First-principles data

Q: What does HSE06 give for Ni on Si's site in amorphous SiO2 (mean over sites) (remark: this method failed its lab check; a learned potential made the glass; HSE06 spreads holes too much in silica; only 3 of 6 sites gave a value)?
A: The Hubbard correlation energy U_eff of the center with charge -1 is 3.15 eV.

Q: What does r²SCAN give for Ag2SiS3 (space group P21/c) (+3% uniaxial strain along [010])?
A: The V/N is 21.6 Å³/atom.

Task: estimate the r²SCAN result for AuCu3-type YbPd3.
Answer: ρ 12.1 g/cm^3

Q: What does r²SCAN give for Pd8In2S (space group Immm)?
A: The C_abs/V of a small sphere in water (400–700 nm) is 19 μm²/μm³ and the C_abs/V of a small sphere in water (700–1350 nm) is 5.3 μm²/μm³.

Task: estimate the HSE06 result for the SrGaAlTe4(210) surface (space group P4/nbm) (top layer Te, then Sr (out of SrGaAl), Te, Te, GaAl (out of SrGaAl) and Te, from the bulk band edges).
Answer: VBM depth below vacuum 4.78 eV

Task: estimate the r2SCAN+rVV10 shifted to the HSE06 gap result for C4H4BrN2NaO3 (space group C2/c).
Answer: long-wavelength index of refraction 1.70, electronic part of the relative permittivity (ε_el) 2.90, refractive index at 589 nm 1.73, long-wavelength birefringence 0.193, optical anisotropy Δn (589 nm) 0.209 and Abbe no. 34

Task: estimate the r2SCAN+rVV10 result for NiMnTeS (space group R3m).
Answer: average Bader volume of Ni 13.0 Å3, average Bader volume of Mn 12.0 Å3, average Bader volume of Te 30.9 Å3 and average Bader volume of S 26.4 Å3

Task: estimate the r²SCAN result for the PdCu3–InAlAs2(001) interface.
Answer: interface energy 0.67 J/m2

Q: What does r2SCAN+rVV10 with HSE06 band edges give for C2/m Ni3Sn4(001) on a Pm-3m SrTiO3(100) substrate (remark: this method failed a lab check: a barrier's change between two metals on one substrate)?
A: The E_c − E_F at the interface is 0.278 eV and the E_F − E_v at the interface is 3.06 eV.

Q: What does r2SCAN+rVV10 give for C4H5O3F3 (space group P-1)?
A: The 44 component of the elastic stiffness tensor in Voigt notation is 5.7 GPa, the 55 component of the elastic stiffness tensor in Voigt notation is 4.5 GPa, the 66 component of the elastic stiffness tensor in Voigt notation is 8.5 GPa, the 14 component of the elastic stiffness tensor in Voigt notation is 1.0 GPa, the 15 component of the elastic stiffness tensor in Voigt notation is 0.0 GPa and the 16 component of the elastic stiffness tensor in Voigt notation is 2.2 GPa.

When CaTe (B1, Fm-3m) is measured, the density is 4.33 g/cm³. When CaTe (Fm-3m) is measured, the cohesive energy is 662 kJ/mol, or 3.43 eV per atom (heats of formation). When CaTe (NaCl type, Fm-3m) is measured, the formation enthalpy is -65 kcal/mol (298 K).
Q: What does r2SCAN+rVV10 give for CaTe (space group Pm-3m)?
A: The E_above_hull is 348 meV per atom, the energy of cohesion is 3.94 eV per atom, the ρ is 4.70 g/cm^3 and the E_form (SOC) is -1.571 eV per atom.

Q: What does r2SCAN shifted to the HSE06 gap give for GdYZn2As2O2 (space group P4mm)?
A: The ordinary index n_o at 589 nm (E ⊥ c) is 3.52 and the refractive index along the c axis at 589 nm is 3.18.

Q: What does r²SCAN give for ScZr2Pd (space group I4/mmm) (remark: metallic, and in good metals electrons carry most of the heat)?
A: The Pugh's ratio B/G is 2.30, the v_l is 4.86 km/s, the transverse speed of sound is 2.55 km/s, the average sound velocity is 2.85 km/s, the Debye temperature θ_D is 309 K and the minimal lattice thermal conductivity (k_min) is 0.74 W/(m K).

Task: estimate the r²SCAN result for SrCaRu2O6 (space group Pmc2_1).
Answer: B_0 191 GPa

Q: What does PBEsol give for ZnAlGaSe4 (space group I-4)?
A: The B_0 is 42 GPa.

Q: What does r²SCAN give for MgGa (space group Cmcm)?
A: The ε″ (interband, 3 eV) is 22 and the ε″ (interband, 5 eV) is 3.6.